Computed values

As3Se4I [R3m] | PBE+D3 | unit cell volume (hexagonal axes, 24 atoms): 584.9 Å³
titanium vanadium carbide (TiV2C2) [C2/m] | DFT (PBEsol) (remark: doubtful: it relaxed to a cell whose proportions differ from the given one's by over 8%) | unit-cell volume (10 atoms): 108.3 Å³ | volume per atom: 10.83 Å³
silver copper chloride (Ag2Cu2Cl5) [P21/m] | r2SCAN+rVV10 | conventional cell volume (Z = 2): 374.4 Å³
Mg4PdZn intermetallic [C2/m] | PET-OMat-S (machine-learned potential) | unit cell volume: 223.7 Å³ | number of atoms in the cell: 12